Calculations on a neutral O self-interstitial (O_i) in M'-TaLuO4 [#13] (24-atom simulation cell) with r2SCAN yield a computed width of the largest electronic gap close to EF of 4.327 eV and a computed HOMO-LUMO energy gap ΔEHL of 4.327 eV. With r²SCAN+rVV10, we obtain for MgLaSb3 [#57] a resistivity × MFP, worst axis of 448 ×10⁻¹⁶ Ω m². With r²SCAN+rVV10, we obtain for Al2Mg2Se5 [#164] (temp. 600 K) a phonon frequency at 50% of cumulative κ_lat (grain size 100 nm) of 73 cm⁻¹ and a phonon frequency at 90% of cumulative κ_lat (grain size 100 nm) of 124 cm⁻¹. Calculations on gittinsite (ZrCaSi2O7) with MACE-MPA-0 (machine-learned potential) yield an enthalpy of formation of -3.23 eV per atom. With r2SCAN, we obtain for ScNi4Ag3O12 [#204] an enthalpy of formation of -1.03 eV per atom. Calculations on Cu2ZnSnS4 [I-4] with r²SCAN + SOC (remark: The undoped crystal's own electrons and holes change the coefficient by 10 μV/K or more up to 10¹⁸ per cm³ at 600 K and up to 10¹⁹ at 900 K, and the second set's often at heavier doping and lower temperature too. Those values, of which some even have their sign reversed, hang on the gap, and on giving electrons and holes the same relaxation time. r2SCAN usually makes a gap too narrow. HSE06 gives these bands a gap of 1.32 eV) yield an intrinsic a-axis conductivity normalised by the relaxation time τ at room temperature of 0.00015 ×10¹⁸ per Ω m s, an intrinsic a-axis conductivity normalised by the relaxation time τ at 600 K of 0.047 ×10¹⁸ per Ω m s, an intrinsic a-axis conductivity normalised by the relaxation time τ at 900 K of 0.39 ×10¹⁸ per Ω m s, a relaxation-time-normalized electrical conductivity of the undoped crystal parallel to the c axis at room temperature of 0.00016 ×10¹⁸ per Ω m s, a relaxation-time-normalized electrical conductivity of the undoped crystal parallel to the c axis at 600 K of 0.047 ×10¹⁸ per Ω m s and a relaxation-time-normalized electrical conductivity of the undoped crystal parallel to the c axis at 900 K of 0.38 ×10¹⁸ per Ω m s. With r²SCAN+rVV10 with HSE06 band edges, we obtain for Cr at the Ga position (Cr_Ga) in AlGa3Sb4 [#215] (Δμ at the growth limit of lowest defect ΔHf) an energy of formation for net charge +1 with the electron chemical potential at the VBM of 1.87 eV, an energy of formation for net charge 0 with the electron chemical potential at the VBM of 1.71 eV, an energy of formation for net charge -1 with the electron chemical potential at the VBM of 2.04 eV and an energy of formation for net charge -2 with the electron chemical potential at the VBM of 2.90 eV. With PBEsol+DMFT at 600 K with a fixed double counting, we obtain for B20 CoSi [#198] a smaller of the magnetic-ion shares of the valence and conduction band edge states in DMFT, taken as 0 when no gap exists or a wide band sets it of 0.00 %. Calculations on I-4 InPS4(100) on P42/mnm MgF2(100), fit 2 with r²SCAN+rVV10 with HSE06 band edges yield a valence band discontinuity ΔEv (positive if higher in InPS4) of 3.69 eV and a conduction band discontinuity ΔEc (positive if higher in InPS4) of -2.47 eV. With r²SCAN+rVV10 with HSE06 band edges, we obtain for monolayer PbI2 stacked on monolayer BiBrTe (remark: this method failed a lab check: barrier for holes) a valence band discontinuity ΔEv (positive if higher in BiBrTe) of 0.880 eV. Calculations on SrMgAgZn [R3m] with PBEsol yield a volume per atom of 25.1 A^3/atom. With r2SCAN, we obtain for AgSiF6 [#2] (temp. 600 K) a median mean free path of heat-carrying phonons of 4.5 nm, a median vg of heat-carrying phonons of 2.6 km/s and a median phonon scattering time for heat-carrying modes of 1.8 ps. With r2SCAN, we obtain for Pt2Cs3O4 [#63] a Curie-Weiss temperature θCW of -33 K. With r²SCAN+rVV10 shifted to the HSE06 gap, we obtain for LiSiH6I [#1] a direct absorption onset at α = 1 μm⁻¹ of 5.92 eV, a computed optical absorption onset relative to Eg of 0.07 eV, a direct absorption onset at α = 10 μm⁻¹ of 6.31 eV, a linear absorption coefficient (direct transitions, 589 nm) of 0.00 per μm and an ideal solar cell efficiency for a 0.5 μm thick absorber with direct absorption only of 0.0 %. With the study of a defect (r²SCAN, against HSE06's band edges), we obtain for an O self-interstitial (O_i) in MgCa3O4 [#65] a defect formation energy (DFE) with EF at the center of the band gap, under defect-favoring growth conditions of 1.60 eV and a ΔEf of the interstitial (EF at mid-gap, μ of the pure element) of 0.50 eV. Calculations on YOF [Pnma] with r2SCAN yield a highest longitudinal-optic (LO) polar mode frequency of 591 cm⁻¹.